Calculations on gold-197 Mössbauer spectra of AuBe5 (F-43m) with DFT (r2SCAN) yield an Au quadrupole splitting of 0.00 mm/s.